Within r²SCAN+rVV10, CdTlRbSe3 (Cmcm, No. 63) is found to have a volume of the conventional unit cell of 707.5 Å³ and a number of atoms in the cell of 24.
Within rVV10, Al2PAs (P3m1) is found to have a volume of the conventional unit cell of 89.74 Å³ and a number of formula units Z of 1.
Within r2SCAN meta-GGA, VSc3O6 (R-3, No. 148) is found to have a volume of the conventional unit cell (hexagonal axes, 60 atoms) of 688.2 Å³.
Within optB88-vdW, ReWSe4 (P-6m2, No. 187) is found to have a volume of the conventional unit cell (6 atoms) of 129.0 Å³ and a volume per atom of 21.49 Å³.
Within optB88-vdW, I-WCu2S4 (I-42m, No. 121) is found to have a volume of the conventional unit cell of 301.9 Å³, a number of atoms in the cell of 14 and a volume per atom of 21.56 Å³.
Pd3La3Sb4 (I-43d, No. 220) was studied in r²SCAN+rVV10, where its volume of the conventional unit cell equals 998.4 Å³ and its number of formula units Z equals 4.
HfCo2Zn (P4/mmm) was studied in r2SCAN meta-GGA, where its volume of the conventional unit cell (4 atoms) equals 53.76 Å³.
Within DFT-LDA, PbGeSSe (Pmn21, No. 31) is found to have a volume of the conventional unit cell of 184.9 Å³ and a number of formula units Z of 2.
ScTi5 (P-62m) was studied in LAK, where its volume of the conventional unit cell (Z = 1) equals 114.7 Å³.
Within GGA-PBEsol, Ga3PSb2 (P3m1, No. 156) is found to have a volume of the conventional unit cell (6 atoms) of 153.8 Å³.
Within r2SCAN meta-GGA, Nb2Ru5Ge (Pbam) is found to have a volume of the conventional unit cell (16 atoms) of 232.3 Å³.
Within GGA-PBEsol, α-Ga4GeO8 is found to have a volume of the conventional unit cell (26 atoms) of 284.7 Å³.
Y2GaSbO7 (Imma) was studied in r2SCAN meta-GGA, where its volume of the conventional unit cell equals 528.9 Å³ and its number of atoms in the cell equals 44.
MoWO6 (P21, No. 4) was studied in GGA-PBEsol, where its volume of the conventional unit cell equals 223.1 Å³ and its number of formula units Z equals 2.
Within MACE-MPA-0 (machine-learned potential), InN (F-43m, No. 216) is found to have a volume of the conventional unit cell of 129.7 Å³, a number of formula units Z of 4 and a volume per atom of 16.21 Å³.
CoFeB2 (Amm2, No. 38) was studied in SevenNet-0 (machine-learned potential), where its volume of the conventional unit cell (Z = 2) equals 62.87 Å³ and its volume per atom equals 7.859 Å³.